DFT (r2SCAN) run on Ni4 O8 Zn1(10-11) surface (R-3m), top layer 2 O, then 2 Ni finished: work function = 7.46 eV